Computed values

We ran r2SCAN on BaSn2F11 (Cmmm) and found that its net magnetic moment is 1.00 μB/formula unit.
We ran r2SCAN on Li₆Ni₉CoO₂₀ (No. 12) and found that its magnetic moment per formula unit is 5.00 μB.
When Fe₆SiGe₂ (No. 189) is calculated with TASK, the M_tot per f.u. is 13.56 Bohr magnetons.
When CoPt3 (Pm-3m) is calculated with PBEsol, the total magnetic moment per formula unit is 2.80 μB.
We ran r2SCAN on CrSnF₆ (No. 2) and found that its total magnetic moment is 4.0 μB per formula unit.
We ran r2SCAN on BaMn₂(PO₄)₂ (No. 147) and found that its net moment is 0.00 μB/formula unit.
We ran r2SCAN on TaNb₄Ni₄P₄ (No. 87) and found that its total magnetic moment per formula unit is 0.00 μB.
When Mn₂OSe (No. 119) is calculated with r2SCAN (remark: not the ground state), the net moment per formula unit is 7.68 μB.
When Tb₂(CN₂)₃ (No. 12) is calculated with r2SCAN (remark: 4f moments left out), the total magnetic moment per formula unit is 0.00 μB.
We ran PBE on diiron silicide (Fe₂Si) (No. 164) (remark: other calculations of this phase find no net moment) and found that its total magnetic moment is 2.02 μB/formula unit.
We ran r2SCAN+rVV10 on Ni₂O(SO₄)₂·9H₂O (No. 1) and found that its net magnetic moment is 2.0 μB per formula unit.
When orthorhombic Ca2Si (Pnma) is calculated with HSE06, the net magnetic moment is 0.00 μB per formula unit.